DFT results

- tetragonal O3SrTi, diffusion of the Cl_O-V_O complex, +3 charge state: CCSD(T) embedded in RPA+ (remark: The guest and the vacancy have formal charges of one sign, so they may repel, and be kept together only by the definition; this method missed its lab check) migration energy barrier for 3D percolation 0.59 eV
- hexagonal AlAsC2Ta4 (P-6m2): HSE06 hybrid DFT electronic DOS in a window of about ±0.2 eV centered on the Fermi energy 0.274 states/eV per atom
- tetragonal Ba2Pt4Sb3Zn (P-4m2): r2SCAN meta-GGA R at λ = 450 nm 38 %, R at λ = 550 nm 54 %, R at λ = 633 nm 54 %, R at λ = 650 nm 53 %
- orthorhombic Al2NiO4 (Imma): HSE06 hybrid DFT high-frequency relative permittivity 3.36, optical refractive index 1.83, double refraction 0.008, reflectivity below the band gap 0.086, αe 6.84 Å³ per formula unit; vs observed: Al2NiO4 (Fd-3m): refractive index 1.875 (at 589 nm)
- monoclinic Ba2IPt (P2_1/m): PET-MAD-S 1.6 (machine-learned potential) formation energy -1.39 eV/atom
- tetragonal Li3Pd2Sb (I4_1/amd): HSE06 hybrid DFT calculated bandgap 0.00 eV
- HfVZn (P4/nmm): PET-OMat-S (machine-learned potential) formation energy 0.00 eV/atom
- orthorhombic N2SiZn (Pna2_1), negative charge carriers (e⁻): r2SCAN + SOC Seebeck coefficient S at T = 900 K and doping concentration 1e+18 cm⁻³ -501 μV K⁻¹, Seebeck coefficient S at T = 900 K and doping concentration 1e+19 cm⁻³ -305 μV K⁻¹, Seebeck coefficient S at T = 900 K and doping concentration 1e+20 cm⁻³ -131 μV K⁻¹
- half-Heusler BiCePd: r2SCAN+rVV10 volume 26.5 Å3/atom
- rhombohedral BaSr3Zn3 (R-3m): r2SCAN meta-GGA normalized volume derivative of the magnetic moment, (V/M)(dM/dV) -0.63, bulk modulus −V(∂P/∂V) 14.6 GPa
- monoclinic CePbRb2S4 (P2/m): r2SCAN+rVV10 Ce–S nearest-neighbor distance 2.70 angstrom, Pb–S nearest-neighbor distance 2.95 angstrom, Rb–S nearest-neighbor distance 3.24 angstrom
- monoclinic Al4Mn13O28Sb2Si2 (C2/m): r2SCAN+U Si–O nearest-neighbor distance 1.62 angstrom, Al–O nearest-neighbor distance 1.75 angstrom, Sb–O nearest-neighbor distance 1.98 angstrom, Mn–O nearest-neighbor distance 2.02 angstrom